DFT results

- VCrH [Cm]: PET-MAD-S 1.6 (machine-learned potential) unit-cell volume (6 atoms) 53.42 Å³
- Mg2SeTe [R-3m, no. 166]: DFT (PBEsol) unit-cell volume (hexagonal axes) 275.4 Å³, number of atoms in the cell 12, volume per atom 22.95 Å³
- MgZnO2 [Cmmm, no. 65]: DFT-LDA unit-cell volume 191.6 Å³, number of atoms in the cell 16
- cubic PbHfO3 [Pm-3m]: r2SCAN meta-GGA unit-cell volume (Z = 1) 69.86 Å³
- CsMgF3 [P63/mmc, no. 194]: HSE06 hybrid DFT unit-cell volume 183.7 Å³, number of formula units Z 2
- La4GeI5 [C2/m, no. 12]: r2SCAN+rVV10 unit-cell volume 765.2 Å³, number of formula units Z 2
- 15R-SiC: GFN1-xTB (tight binding) unit-cell volume (hexagonal axes) 338.7 Å³, number of formula units Z 15
- CoAlO(AsO4) [C2/c, no. 15]: HSE06 hybrid DFT unit-cell volume (32 atoms) 350.1 Å³
- Hf3TiN4 [R-3m, no. 166]: r2SCAN meta-GGA unit-cell volume (hexagonal axes) 266.4 Å³, number of formula units Z 3
- AgMo3 [P4/mmm, no. 123]: PET-OMat-S (machine-learned potential) unit-cell volume 65.87 Å³, number of atoms in the cell 4, volume per atom 16.47 Å³
- CaMnSnO4 [Imma, no. 74]: r2SCAN+U unit-cell volume (28 atoms) 379.1 Å³, volume per atom 13.54 Å³
- Ca4IrO6 [R-3c, no. 167]: r2SCAN meta-GGA unit-cell volume (hexagonal axes, Z = 6) 839.5 Å³, volume per atom 12.72 Å³
- Sr2Ni2SbAsN [P1, no. 1]: DFT (PBEsol) unit-cell volume 137.6 Å³, number of formula units Z 1
- Ba2SH2 [I4/mmm, no. 139]: DFT (PBEsol) unit-cell volume (10 atoms) 217.9 Å³
- Ag7CrF12 [R-3, no. 148]: r2SCAN+U unit-cell volume (hexagonal axes) 874.2 Å³, number of formula units Z 3
- BiSc3S2Te4 [R3m, no. 160]: HSE06+D3(BJ) unit-cell volume (hexagonal axes, 30 atoms) 794.6 Å³, volume per atom 26.49 Å³
- Cs3BS2O [Pm, no. 6]: r2SCAN meta-GGA unit-cell volume (14 atoms) 656.4 Å³
- YNbSi [P4/nmm]: DFT (PBEsol) unit-cell volume (6 atoms) 121.0 Å³, volume per atom 20.17 Å³
- Ge4SSeTe2 [Pm]: rev-vdW-DF2 unit-cell volume 203.3 Å³, number of formula units Z 1
- BN [P-6m2, no. 187]: non-SCC DFTB (tight binding) unit-cell volume 15.44 Å³, number of atoms in the cell 2
- NaPt2BeB [Fdd2]: DFT (PBE) unit-cell volume (40 atoms) 618.8 Å³
- Sn3TiSSe7 [Cm, no. 8]: r2SCAN+rVV10 unit-cell volume 604.5 Å³, number of formula units Z 2, volume per atom 25.19 Å³
- ZrTiO4 [P21, no. 4]: DFT-LDA unit-cell volume 123.2 Å³, number of atoms in the cell 12
- YCu2Ga2 [P4/nmm, no. 129]: DFT (PBEsol) unit-cell volume 164.9 Å³, number of formula units Z 2, volume per atom 16.49 Å³
- Rb2LaIO6 [Fm-3m, no. 225]: DFT (PBE) unit-cell volume (Z = 4) 647.6 Å³, volume per atom 16.19 Å³
- La2GaAl2As [Imm2]: PET-OMat-S (machine-learned potential) unit-cell volume 287.2 Å³, number of formula units Z 2
- TiTa2NbRu4 [Cmmm]: DFT (PBE) unit-cell volume 250.3 Å³, number of formula units Z 2, volume per atom 15.64 Å³
- LaCrGa3 [Pm-3m, no. 221]: SCAN unit-cell volume 102.2 Å³, number of atoms in the cell 5
- Fe3TeI4 [Pc, no. 7]: r2SCAN+U+rVV10 unit-cell volume 508.8 Å³, number of formula units Z 2, volume per atom 31.80 Å³
- FrTlCl3 [R-3]: r2SCAN+rVV10 unit-cell volume (hexagonal axes, 30 atoms) 1021 Å³
- MgSc3Ni2 [P4/mmm, no. 123]: SevenNet-l3i5 (machine-learned potential) unit-cell volume (Z = 1) 111.8 Å³
- Sn3As2S6 [P-3, no. 147]: HSE06 hybrid DFT unit-cell volume (11 atoms) 284.0 Å³